formula  symmetry  method  remark  result
BaBi₂F₁₁  Ibam  DFT (r2SCAN)  -  mass per unit volume 4.88 g/cm3
non-crystalline ZrAlTaOx (Zr:Al:Ta = 49:40:11)  -  r2SCAN+rVV10  a learned potential made the glass  mass density ρ_m 5.092 g/cm3; Young's modulus of elasticity 142.930 GPa; average number of nearest neighbors per cation 5.649; avg. bond length 2.012 Å; energy of formation -3.417 eV per atom
Mg₄Pt₂SnGe  P-6m2  DFT (r2SCAN)  -  mass per unit volume 7.565 g/cm3; mean nearest-neighbor separation 2.695 Å; unit cell dimension a 4.509 Å; length of lattice vector c 8.460 Å; mean distance between the Pt site and its first-shell neighbors 2.781 Å
MnTi₃O₈  R-3m  rev-vdW-DF2  -  mass per unit volume 3.991 g/cm3; mean nearest-neighbor separation 1.938 Å; unit cell dimension a 5.916 Å; length of lattice vector c 13.45 Å; mean distance d_avg of the 6 nearest atoms from the Ti site 1.970 Å
CsBa₂Ga₂F₁₁  I4/mmm  DFT (r2SCAN)  -  mass per unit volume 4.59 g/cm3; cohesive energy per atom 4.71 eV per atom
non-crystalline InZnAlOx (In:Zn:Al = 38:37:25)  -  r2SCAN+rVV10  a learned potential made the glass  mass density ρ_m 5.438 g/cm3; Young's modulus of elasticity 107.383 GPa; average number of nearest neighbors per cation 4.707; avg. bond length 2.012 Å; energy of formation -2.079 eV per atom
amorphous Si60Mg40 oxide  -  r2SCAN+rVV10  a learned potential made the glass  mass density ρ_m 2.657 g/cm3; Young's modulus of elasticity 86.015 GPa; average number of nearest neighbors per cation 4.326; avg. bond length 1.805 Å; energy of formation -2.973 eV per atom
non-crystalline Al-Si-O-N (cation ratio Al:Si = 75:25, N/(N+O) = 0.17)  -  r2SCAN+rVV10  a learned potential made the glass  mass density ρ_m 3.024 g/cm3; Young's modulus of elasticity 156.334 GPa; average number of nearest neighbors per cation 4.365; avg. bond length 1.788 Å; energy of formation -2.778 eV per atom
Zr₈CoNi₅Pd₃Pb₈  R3m  DFT (PBEsol)  -  mass per unit volume 10.34 g/cm3; decomposition energy ΔE_d (compound minus competing phases) 58 meV per atom; DOS(E_F) 0.31 per eV per atom
TaCo₃CuAs₄  P2₁/m  r2SCAN+rVV10  -  mass per unit volume 9.52 g/cm3; decomposition energy ΔE_d (compound minus competing phases) 66 meV per atom; cohesive energy per atom 4.66 eV per atom; DOS(E_F) 0.41 per eV per atom
Fe4In  I4/m  DFT (r2SCAN)  -  mass per unit volume 8.27 g/cm3; decomposition energy ΔE_d (compound minus competing phases) 155 meV per atom; cohesive energy per atom 4.06 eV per atom; DOS(E_F) 0.61 per eV per atom
Pd4Sb7P  R3  DFT (r2SCAN)  -  mass per unit volume 8.14 g/cm3; decomposition energy ΔE_d (compound minus competing phases) 56 meV per atom; cohesive energy per atom 3.44 eV per atom; DOS(E_F) 0.29 per eV per atom
Co₈Cu  I4/mmm  DFT (r2SCAN)  -  mass per unit volume 9.06 g/cm3; cohesive energy per atom 4.58 eV per atom; DOS(E_F) 0.62 per eV per atom
Pd₅Cd  C2/m  DFT (LDA)  -  mass per unit volume 12.14 g/cm3; decomposition energy ΔE_d (compound minus competing phases) 15 meV per atom; DOS(E_F) 1.42 per eV per atom
Mg4NiIn  Immm  DFT (r2SCAN)  -  mass per unit volume 3.72 g/cm3; decomposition energy ΔE_d (compound minus competing phases) -4 meV per atom; cohesive energy per atom 2.45 eV per atom; DOS(E_F) 0.29 per eV per atom
ScIn2SbTe6  Pm  r2SCAN+rVV10  -  mass per unit volume 5.658 g/cm3; mean nearest-neighbor separation 2.836 Å; unit cell dimension a 7.563 Å; b 4.326 Å; length of lattice vector c 10.71 Å; conventional unit cell angle β 103.2 degrees